Q: What does r²SCAN give for MgCa₃Li₈F₁₆ (P4/nmm)?
A: The cell volume V (Z = 2) is 570.6 Å³ and the volume per atom is 10.19 Å³.